According to DFT (r2SCAN), Zn₂Zr₃La₂ (R3m) has a unit cell volume (hexagonal axes) of 520.6 Å³ and a number of atoms in the cell of 21. At the MACE-MPA-0 (machine-learned potential) level, NbRuSr₂O₆ (P4/mmm) shows a unit cell volume of 133.3 Å³, a number of atoms in the cell of 10 and a volume per atom of 13.33 Å³. At the r2SCAN+rVV10 level, Co₂Cs₈S₅I₃ (Cm) shows a unit cell volume (36 atoms) of 1481 Å³ and a volume per atom of 41.15 Å³. At the B3LYP level, B33 NiZr shows a unit cell volume of 135.8 Å³, a number of formula units Z of 4 and a volume per atom of 16.97 Å³.